Simulation summary

formula & symmetry & system & method & remark & result & lab value \\
\hline
LaSb$_3$O$_9$ & Cmcm & O vacancy, Wyckoff position 16h (0.2, 0.11, 0.1) & r²SCAN with HSE06 band edges & further charges may be stable & zero-phonon line (ZPL) for hole capture at q = 0 2.26 eV; relaxation energy E$_{rel}$ (hole capture, initial charge 0) 1.14 eV; mean phonon energy ħω for hole capture at q = 0 53 meV; lower bound on the Huang–Rhys factor S for hole capture in charge state 0 21.6; classical barrier height E$_b$ for nonradiative h⁺ capture at q = 0 0.27 eV; photoluminescence peak energy for radiative recombination of a valence-band hole with the defect in charge state 0 1.12 eV & - \\
Tl2BaThSe4 & P2/m & - & r²SCAN+rVV10 & - & NN Th–Se separation 2.87 Å; NN Ba–Se separation 3.20 Å; NN Tl–Se separation 3.23 Å & - \\
Mg$_2$Pd$_5$Pt$_4$ & P$\bar{1}$ & - & r2SCAN & - & DOS(E$_F$) 0.97 per eV per atom & - \\
Sr$_2$RhPt$_3$In$_4$ & P$\bar{4}$m2 & - & r2SCAN & - & calculated electronic band gap E$_g$ with SOC included 0.00 eV & - \\
ζ-Mn$_2$N & - & dilute O substitutional on N & r2SCAN & - & ΔH$_{sol}$ at saturation 0.81 eV; volume change 3.9 Å³ per solute atom & - \\
MgZrO$_3$ & R$\bar{3}$ & - & r²SCANh & without LO-TO splitting & top zone-centre optical mode 671 cm⁻¹ & - \\
amorphous 44.9In$_2$O$_3$-26.1GeO$_2$-18.8SnO$_2$-10.1ZnO (mol%) & - & - & r²SCAN+rVV10 & a learned potential made the glass & specific mass 6.36 g cm⁻³ & - \\
MnCoAs2 & Pmc21 & - & r2SCAN & - & worst-axis resistivity scaling figure of merit ρ$_0$ × λ 45.2 ×10⁻¹⁶ Ω m² & - \\
ScBeSi & I4$_1$md & - & r2SCAN & - & electrical resistivity of a square nanowire 8 nm wide at room temperature (r2SCAN, with any SOC correction) 29.8 μΩ·cm; r2SCAN Drude scattering time τ of electrons at room temperature, including any SOC correction 13.7 fs; phonon-limited resistivity at 77 K from the Ziman formula (r2SCAN, including any spin-orbit correction) 1.15 μΩ·cm; r2SCAN plasma energy including any spin-orbit correction 4.57 eV; relative increase in electron-phonon resistivity with temperature at room temperature in r²SCAN (spin-orbit correction included, if any) 0.426 % per K; ρ$_{max}$/ρ$_{min}$ over directions (r2SCAN, SOC-corrected where applicable) 1.14 & - \\
TbCuSb2 & P4/nmm & - & r2SCAN & - & interband imaginary permittivity ε″ at 0.5 eV 21; interband imaginary permittivity ε″ at 0.75 eV 19; interband imaginary permittivity ε″ at 1 eV 18; interband imaginary permittivity ε″ at 1.25 eV 15; interband imaginary permittivity ε″ at 1.5 eV 16; interband imaginary permittivity ε″ at 2 eV 16 & - \\
Mo$_2$OCl$_8$ & C2/m & - & r²SCAN+U+rVV10 shifted to the HSE06 gap & - & calculated absorption edge offset above E$_g$ 0.25 eV; ideal solar cell efficiency for a 0.5 μm thick absorber with direct absorption only 23.9 % & - \\
cubic SrF$_2$ & - & +1.5% shear, axes [001] and [110] & PET-MAD-S 1.6 (machine-learned potential) & - & average κ$_L$ at room temperature 8.569 W/m-K; average κ$_L$ at room temperature (isotopically pure) 8.581 W/m-K & unstrained SrF2 (Fm-3m): thermal conductivity = 8.5 W/(m K) (single crystal) \\
K$_4$BeP$_2$ & R$\bar{3}$m & - & r²SCAN+rVV10 with HSE06 band edges & - & p-type pinning level above the valence band edge 0.91 eV; n-type doping limit below the CBM -0.65 eV & - \\
dolomite CaMg(CO$_3$)$_2$ & - & Al substitutional on Mg, in the growth environment that most promotes this defect & r²SCAN with HSE06 band edges & - & E$_{form}$ at the VBM (q = +1) -2.98 eV; E$_{form}$ at the VBM (q = 0) 3.22 eV & - \\
BaIn$_2$O$_4$ & P2$_1$/m & Cl substitutional on O, Wyckoff 2e, x = 0.04, y = 0.25, z = 0.69 & r²SCAN with HSE06 band edges & further charges may be stable & (+/0) thermodynamic transition level above the valence band edge 3.67 eV; donor ionization energy (+/0) 0.03 eV & - \\
KNa4Ag3F12 & Im-3 & - & r2SCAN & metallic, and in good metals electrons carry most of the heat & Pugh's ratio B/G 2.48; v$_l$ 4.10 km/s; transverse wave speed c$_T$ 2.10 km/s; Debye sound velocity v$_D$ 2.35 km/s; Debye temperature 291 K; lower limit of lattice thermal conductivity 0.80 W/m-K & - \\